DFT results

Rb4F2BrCl (P4/m) by SevenNet-0 (machine-learned potential) → unit cell volume (8 atoms) 245.1 Å³, volume per atom 30.64 Å³
Na2MoO3(SeO3) (P2_13) by r²SCAN → unit cell volume 580.0 Å³, number of atoms in the cell 40
Hf5Mo4 (P-3m1) by PBEsol → unit cell volume 164.3 Å³, number of atoms in the cell 9
YbGa2N2 (P63/mmc) by r²SCAN → unit cell volume 132.6 Å³, number of atoms in the cell 10
3C-SiC (F-43m) by HSE06 → unit cell volume (8 atoms) 82.24 Å³, volume per atom 10.28 Å³
rhombohedral Al4C3 by PBEsol → unit cell volume (hexagonal axes) 241.2 Å³, number of atoms in the cell 21, volume per atom 11.49 Å³
TiCuGe (I4/mmm) by r²SCAN → unit cell volume (12 atoms) 173.4 Å³
Mg3ZnCd2Te6 (Cm) by PBEsol → unit cell volume 784.0 Å³, number of atoms in the cell 24
BeCuAgSiS4 (I-4) by PBEsol → unit cell volume 279.1 Å³, number of formula units Z 2
AgPb2Zn2GaW2O12 (Ibca) by r2SCAN+U → unit cell volume 2106 Å³, number of atoms in the cell 160
NiFe3N (Pm-3m) by PBEsol → unit cell volume (5 atoms) 51.92 Å³
NaCsTe (F-43m) by SevenNet-0 (machine-learned potential) → unit cell volume 570.8 Å³, number of atoms in the cell 12
L12 Mg3Sn by rSCAN → unit cell volume (Z = 1) 88.29 Å³, volume per atom 22.07 Å³
Ba2Ti2Se3Te3 (P-6m2) by MACE-MPA-0 (machine-learned potential) → unit cell volume 299.2 Å³, number of formula units Z 1
ZrS2 (C2/m) by PBEsol → unit cell volume (Z = 6) 398.5 Å³, volume per atom 22.14 Å³
B3N2As (I-4m2) by PBEsol → unit cell volume (12 atoms) 97.39 Å³
Cu2InAlSe3S (P1) by r²SCAN → unit cell volume 177.4 Å³, number of formula units Z 1
Mg3CdO4 (R-3m) by PBEsol → unit cell volume (hexagonal axes) 246.7 Å³, number of formula units Z 3
Ca16CrSi7O32 (P1) by r²SCAN → unit cell volume 692.2 Å³, number of formula units Z 1, volume per atom 12.36 Å³
Y6PtAs2S3 (C2/m) by r²SCAN → unit cell volume 552.0 Å³, number of formula units Z 2
Sb3Ga3N5As (P3m1) by r²SCAN → unit cell volume (Z = 1) 217.5 Å³
PbNb2O6 (P-31m) by HSE06 → unit cell volume 130.6 Å³, number of atoms in the cell 9
ordered Ga0.5Al0.5N (Pmn2_1) by SevenNet-l3i5 (machine-learned potential) → unit cell volume 89.35 Å³, number of atoms in the cell 8
Ta3MoAu2 (Amm2) by r²SCAN → unit cell volume (12 atoms) 206.3 Å³
La2Rh3Ge (R-3m) by r²SCAN → unit cell volume (hexagonal axes) 341.5 Å³, number of atoms in the cell 18
CsNdNi4As4 (C2/m) by PBEsol → unit cell volume 374.1 Å³, number of atoms in the cell 20, volume per atom 18.70 Å³
NiAg (R-3m) by SevenNet-l3i5 (machine-learned potential) → unit cell volume (hexagonal axes) 88.11 Å³, number of formula units Z 3, volume per atom 14.69 Å³
Na2SbO(PO4) (P4/nmm) by r²SCAN → unit cell volume 255.1 Å³, number of atoms in the cell 18, volume per atom 14.17 Å³
D022 TaPd3 (I4/mmm) by r2SCAN+D4 → unit cell volume 120.6 Å³, number of atoms in the cell 8, volume per atom 15.08 Å³
Li2Ti3VO8 (P4_332) by PBEsol (remark: not the ground state) → unit cell volume (Z = 4) 572.5 Å³, volume per atom 10.22 Å³
Ba2CuH6 (I4/mmm) by PBEsol → unit cell volume 231.8 Å³, number of atoms in the cell 18
NbAg5 (P4/mmm) by MACE-MPA-0 (machine-learned potential) → unit cell volume 107.2 Å³, number of atoms in the cell 6